Simulation summary

Crystal  Symmetry  Theory  Calculated smallest direct gap [eV]
Cs₂Sn₂O₃ (cesium tin oxide)  R3̄m, No. 166  r²SCAN0  2.478